1. Zr2As3Se (P4/nmm, No. 129): a learned potential, on slabs that it relaxed and DFT didn't mean surface energy of the equilibrium shape, from slabs that a learned potential relaxed and DFT didn't 0.87 J/m², share of the equilibrium shape on its main form of face, from slabs that a learned potential relaxed and DFT didn't 41 %, flatness of the equilibrium shape, from slabs that a learned potential relaxed and DFT didn't 1.72, elongation of the equilibrium shape, from slabs that a learned potential relaxed and DFT didn't 1, sphericity of the equilibrium shape, from slabs that a learned potential relaxed and DFT didn't 0.86
2. Li5Cr3O7 (P2_1/m, No. 11): a learned potential, on slabs that it relaxed and DFT didn't mean surface energy of the equilibrium shape, from slabs that a learned potential relaxed and DFT didn't 0.81 J/m², share of the equilibrium shape on its main form of face, from slabs that a learned potential relaxed and DFT didn't 54 %, flatness of the equilibrium shape, from slabs that a learned potential relaxed and DFT didn't 2.8, elongation of the equilibrium shape, from slabs that a learned potential relaxed and DFT didn't 1.02, sphericity of the equilibrium shape, from slabs that a learned potential relaxed and DFT didn't 0.72